Simulation summary

## LiGaF₄ (Cmmm, no. 65)
r2SCAN results
hull distance: 8 meV/atom
E_coh: 4.33 eV atom⁻¹
volumetric mass density: 4.06 g/cc

## CoRhPd₂ (P6̄m2, no. 187), double counting: fixed, bands: pbesol, kelvin: 600
PBEsol+DMFT at 600 K with a fixed double counting results
share of the density of states projected onto magnetic ions at the poorer gap edge in dynamical mean-field theory (0 if there is no gap or a wide band sets it): 0.00 %
DMFT lasting moment m averaged over the Co sites: 1.66 μB

## ThSe3 (P21/m), at 300 K
r2SCAN+rVV10 results
median group velocity of heat-carrying phonons along the direction of lowest thermal conductivity: 0.96 km s⁻¹
median lifetime of phonons carrying heat along the worst-conducting direction: 53 ps

## Ti₅Ni₆Zn (Immm, no. 71)
r2SCAN results
interband ε2 at 3 eV: 23
interband ε2 at 5 eV: 8.4

## 15R-SiC, Al on the Si site, site 3a at 0 0 0.53, in the growth that favours it most
r2SCAN with HSE06 band edges results
remark: further charges may be stable
defect formation energy at the valence band maximum (q = -1): 2.16 eV

## ScAl₂Ge₂ (P3̄m1, no. 164)
r2SCAN results
Sc 3d orbital occupancy per atom: 1.9
occupied Sc 3d band centre relative to EF: -2.55 eV
Al 3p orbital occupancy per atom: 1.9
occupied Al 3p band centre relative to EF: -5.46 eV
Ge 4s orbital occupancy per atom: 1.3
occupied Ge 4s band centre relative to EF: -9.72 eV

## crystalline Zr₃AlC₄/a-ZrO₂ gate stack, interfacial oxygen 2 nm⁻²
r2SCAN results
remark: a learned potential made the glass; this method failed its lab check
eWF: 3.348 eV

## BaHSBr (P6₃mc, no. 186)
PBEsol results
formation energy from the elements: -1.50 eV atom⁻¹